Calculations on Co1 Rh2 Ta1 (Ama2, No. 40) with DFT-r2SCAN yield a theoretical energy band gap of 0.00 eV. With r²SCAN+rVV10, we obtain for Pm-3m ScPt(110) on C2/c Ta2O5(110) a shortest film–substrate distance of 2.09 Å and an interfacial dipole shift of 0.22 eV. Calculations on Ba1 P2 S8 Ti1 (P-3, No. 147) with r²SCAN shifted to the HSE06 gap yield a n(E ⊥ c) at 589 nm of 4.12 and a refractive index along the c axis at 589 nm of 3.28. With vdW-DF3-opt2, we obtain for rock salt uranium monoxide an a of 4.831 Å. Experimentally, it has a = 4.93 Å (NaCl type, 298 K). Calculations on ZrCoAu (Cmcm) with DFT-r2SCAN yield a zirconium 4d density of states at the Fermi energy per eV per zirconium atom of 0.50, a cobalt 3d density of states at the Fermi energy per eV per cobalt atom of 0.39 and a gold 5d density of states at the Fermi energy per eV per gold atom of 0.042. Calculations on ordered Hf2In0.5Al0.5C (P-3m1, No. 164) with DFT-r2SCAN yield a D(EF) of 0.26 per eV per atom. Calculations on Ir1 Ni2 Pd1 (P4/mmm, No. 123) with DFT-r2SCAN yield a plasma frequency of 3.92 eV, a Fermi velocity vF (rms) of 3.08 ×10⁵ m/s, a λ × ρ0 of 11.5 ×10⁻¹⁶ Ω m², a lowest plasma frequency ωp of 1.88 eV, a largest intraband plasma frequency of 4.62 eV and a figure of merit ρλ along the optimal transport axis of 8.45 ×10⁻¹⁶ Ω m². With r²SCAN+U, we obtain for Co1 Mn2 O9 Sr4 (P1, No. 1) a net magnetization of 0.056 T. Calculations on MgCuAuIn (F-43m) with DFT-r2SCAN yield a ħω_p (intraband, unscreened) of 7.92 eV, a ħω of the lowest plasmon of 11.77 eV, a plasmonic FOM (−Re ε/Im ε) at 633 nm of 0.42, a solar absorptance of an opaque sample of 25 %, a VLT (10 nm film) of 13 % and a mean imaginary part of the interband dielectric function from 800 to 2500 nm of 19. Calculations on C14H8Cu2N14 (P21/c) with r²SCAN+rVV10 yield a Weiss temperature θW of -8.4 K. Calculations on conduction electrons in S4 Sn1 Zn2 (I-42m, No. 121) with HSE06+SOC yield a Seebeck coefficient S at T = 600 K and doping concentration 1e+18 cm⁻³ of -424 uV/K, a Seebeck coefficient S at T = 600 K and doping concentration 1e+19 cm⁻³ of -233 uV/K and a Seebeck coefficient S at T = 600 K and doping concentration 1e+20 cm⁻³ of -86 uV/K. With MACE-MPA-0 (machine-learned potential), we obtain for Al2 Cd2 O5 (R3m, No. 160) a min. optical phonon freq. at Γ (imag. as negative) of 51.63 cm⁻¹. Calculations on a Sn self-interstitial in O8 Sn3 Ti1 (Immm, No. 71) with r²SCAN with HSE06 band edges (remark: further charges may be stable) yield a number of unpaired electrons (q = +4) of 0.00, a number of unpaired electrons (q = +3) of 1 and a number of unpaired electrons (q = +2) of 0.00. Calculations on Ni2 O4 Zn1 (I4_1/amd, No. 141) with r²SCAN+U yield a T_Curie of 40 K, a MFA critical temperature Tc of 49 K, a Weiss temperature θW of 49 K, an energy span of the magnon dispersion of 43 meV, a magnon stiffness of 69 meV Å² and an exchange stiffness parameter of 0.80 pJ/m. Calculations on holes in the valence band of O6 Sn1 Sr4 (R-3c, No. 167) with HSE06+SOC (remark: The holes are so heavy that they may hop rather than move in bands, which the calculation assumes) yield a Seebeck coefficient S at T = 300 K and doping concentration 1e+18 cm⁻³ of 813 uV/K, a Seebeck coefficient S at T = 300 K and doping concentration 1e+19 cm⁻³ of 615 uV/K, a Seebeck coefficient S at T = 300 K and doping concentration 1e+20 cm⁻³ of 417 uV/K and a Seebeck coefficient S at T = 300 K and doping concentration 1e+21 cm⁻³ of 220 uV/K. With DFT-r2SCAN, we obtain for B5 O12 Sc3 (Pmna, No. 53) an E_above_hull of 0.0 meV/atom, an E_coh of 6.96 eV atom⁻¹ and a crystal density of 3.76 g/cc. Calculations on Sc6CuSe2 (P-62m) with DFT-r2SCAN yield a number of 3d electrons per scandium atom in filled states of 2.0, an occupied Sc 3d band centre relative to EF of -1.39 eV, a number of 3d electrons per copper atom in filled states of 9.6, an occupied Cu 3d band centre relative to EF of -3.70 eV, a number of 4p electrons per selenium atom in filled states of 4.7 and an occupied Se 4p band centre relative to EF of -5.08 eV. Calculations on a C atom occupying an O lattice site in H-type lanthanum disilicate (crystallographic site 2i, (x, y, z) = (0.3, 0.9, 0.98)) with DFT-HSE06 (remark: further charges may be stable) yield an emission linewidth at 300 K for hole capture by the -1 charge state of 0.86 eV. Calculations on barium thioaluminate (P4/nbm, No. 125) with r²SCAN+SOC yield a SOC-induced valence-band spin splitting of 0.00 meV, a linear-in-k valence-band spin-splitting parameter of 0.00 eV Å, an energy separation of the spin-split conduction bands of 0.00 meV and a SOC-induced spin-splitting parameter α (conduction band) of 0.00 eV Å. Calculations on Al6 Ca1 Ir1 (P4/mmm, No. 123) with DFT-r2SCAN yield an ε2^inter(3 eV) of 14 and an ε2^inter(5 eV) of 5.5. Calculations on Al1 Ca1 Mg1 Zn1 (F-43m, No. 216) (1.5 GPa) with DFT (LDA) yield a min. optical phonon freq. at Γ (imag. as negative) of 124.7 cm⁻¹. Calculations on Cu3 W1 (Fm-3m, No. 225) with DFT-r2SCAN yield a crystal density of 12.38 g/cc, an energy relative to competing phases of 462 meV/atom, an E_coh of 4.45 eV atom⁻¹ and a D(EF) of 0.58 per eV per atom. Calculations on the (101) surface of Ir1 Ni5 Zn4 (P4/mmm, No. 123) (10.4 Å thick layer) with DFT-HSE06 yield a DOS near EF (about ±0.2 eV) of 0.421 states/eV per atom. Calculations on ScInW2N6 (Pm) with DFT-PBEsol yield a ΔHf of -0.55 eV atom⁻¹. With r²SCAN+rVV10, we obtain for R-3m Sr3V2O8(0001) on P4/nmm Bi2OS2(001) a work of separation (WoS) of 0.41 J/m2, a shortest film–substrate distance of 3.01 Å and an interfacial dipole shift of -1.04 eV. With DFT-r2SCAN, we obtain for Ag1 Sb1 (C2/m, No. 12) a wavelength of the reflectance dip of 610 nm and a reflectance at the dip minimum of 49 %. With DFT-r2SCAN, we obtain for BeCdGe2As4 (I-4) a maximum thickness-shear electromechanical coupling coefficient k² of 0.2 %, a maximum e31,f of 0.17 C/m² and a maximum thin-film energy harvesting figure of merit of 0.23 GPa. Calculations on TaNbIn (I4mm) with PET-OMat-S (machine-learned potential) yield a min. optical phonon freq. at Γ (imag. as negative) of 142.0 cm⁻¹. Calculations on (C6H10N2)(ClO4)2 (P-1) with DFT-HSE06 yield a theoretical energy band gap of 5.72 eV. With DFT-r2SCAN, we obtain for silicon pyrophosphate (P2_1/c, No. 14) an electric field gradient Vzz at Si of 3.42 ×10²¹ V/m², a quadrupole asymmetry parameter for silicon of 0.27, an electric field gradient Vzz at P of 5.02 ×10²¹ V/m² and a quadrupole asymmetry parameter for phosphorus of 0.26. With DFT-HSE06, we obtain for a Na atom occupying a Si site in amorphous N57.14Si42.86 (site-averaged) (remark: this method failed its lab check in oxides; a learned potential made the glass) a trap level Et − Ev (-/2-) of 2.09 eV, a trap depth Ec − Et (-/2-) of 2.12 eV, a trap level Et − Ev (2-/3-) of 2.25 eV, a trap depth Ec − Et (2-/3-) of 1.96 eV, a trap level Et − Ev (-/3-) of 2.17 eV and a trap depth Ec − Et (-/3-) of 2.04 eV. Calculations on Er4 Ge6 Rh7 (Im-3m, No. 229) with DFT-r2SCAN yield an electric field gradient Vzz at Ge of 3.11 ×10²¹ V/m², a quadrupole asymmetry parameter for germanium of 0.00, a magnitude of CQ(Ge) of 14.7 MHz and a maximum germanium nuclear quadrupole resonance (NQR) frequency of 2.46 MHz.